Calculated properties

[SCAN] Al2PtPd (space group P4/mmm), on the lattice of Mg2PtPd: electronic density of states near the Fermi level (within about 0.2 eV) = 0.394 states/eV per atom, Fermi velocity averaged over the Fermi surface = 7.029 10⁵ m/s
[r2SCAN+rVV10] AlInSrTe4 (space group P4/nbm, No. 125) (remark: without LO-TO splitting): ω_max(Γ) = 324 cm-1
[r2SCAN+rVV10] C49 ZrSi2(001)/cubic Y2O3(110) (remark: this method failed a lab check: work of separation): work of separation per unit area = 1.47 J m-2
[r2SCAN+rVV10] SnHgK2Se4 (space group I-42m, No. 121), at T = 300 K: v_median of heat carriers along the axis of largest κ = 1.4 km/s, median relaxation time of heat-carrying phonons along the highest-κ direction = 4.3 ps